Calculated properties

Within r²SCAN, the Ti-Ni-Cu compound TiNi5Cu2 (I4/mmm, no. 139) ((001) in-plane biaxial strain of +0.8%) is found to have a lattice strain perpendicular to the (001) planes of -1.190 %.